Calculated properties

r2SCAN with HSE06 band edges predicts that V on Ba's site in Ba2Si [Pnma] (site 4c at 0.15 0.25 0.58, in the growth that favours it most) has a formation energy at the VBM for charge state +3 of 2.02 eV, a formation energy at the VBM for charge state +2 of 2.05 eV, a formation energy at the VBM for charge state +1 of 2.14 eV, a formation energy at the VBM for charge state 0 of 2.36 eV and a formation energy at the VBM for charge state -1 of 2.84 eV.
r2SCAN with HSE06 band edges predicts that antisite Sn on the Sr sublattice in monoclinic SrSnV2O8 [No. 15] (in the growth limit that most favours this defect) (remark: further charges may be stable) has a formation energy at the VBM for charge state +2 of -3.48 eV, a formation energy at the VBM for charge state +1 of -0.70 eV and a formation energy at the VBM for charge state 0 of 1.39 eV.